* monoclinic Al₄Fe₅Si (space group C2/m, No. 12), wavelength: 633, thickness: 10: r2SCAN lowest plasma energy E_p over electric-field directions 2.84 eV, plasma frequency anisotropy ω_p,mid/ω_p,max along the principal axes 0.99, R(633 nm) 49 %, −Re(ε)/Im(ε) at a wavelength of 633 nm 0.00, lightness L* 74, a* value 0.00
* tetragonal CaTe₂Y (space group P4/mmm, No. 123): r2SCAN lowest plasma energy E_p over electric-field directions 4.08 eV, plasma frequency anisotropy ω_p,mid/ω_p,max along the principal axes 1, total solar absorptance of a smooth, flat surface 62 %, luminous transmittance in daylight (10 nm film) 91 %, −Re(ε)/Im(ε) at a wavelength of 633 nm 0.00, R(633 nm) 5 %
* tetragonal La₄N₅Ta (space group I4, No. 79): r2SCAN lowest plasma energy E_p over electric-field directions 2.98 eV, plasma frequency anisotropy ω_p,mid/ω_p,max along the principal axes 0.76, total solar absorptance of a smooth, flat surface 66 %, luminous transmittance in daylight (200 nm film) 7 %, −Re(ε)/Im(ε) at a wavelength of 555 nm 0.00, R(555 nm) 17 %
* orthorhombic La₃PS₂ (space group Immm, No. 71): r2SCAN lowest plasma energy E_p over electric-field directions 4.49 eV, plasma frequency anisotropy ω_p,mid/ω_p,max along the principal axes 0.94, total solar absorptance of a smooth, flat surface 50 %, luminous transmittance in daylight (10 nm film) 79 %, −Re(ε)/Im(ε) at a wavelength of 633 nm 0.00, R(633 nm) 6 %
* rock salt hafnium nitride: r2SCAN lowest plasma energy E_p over electric-field directions 9.33 eV, plasma frequency anisotropy ω_p,mid/ω_p,max along the principal axes 1, total solar absorptance of a smooth, flat surface 8 %, luminous transmittance in daylight (10 nm film) 59 %, −Re(ε)/Im(ε) at a wavelength of 532 nm 7.71, R(532 nm) 93 %
* trigonal Ga₆N₅O (space group P3m1, No. 156): r2SCAN lowest plasma energy E_p over electric-field directions 1.03 eV, plasma frequency anisotropy ω_p,mid/ω_p,max along the principal axes 1, total solar absorptance of a smooth, flat surface 80 %, luminous transmittance in daylight (200 nm film) 6 %, −Re(ε)/Im(ε) at a wavelength of 555 nm 0.00, R(555 nm) 14 %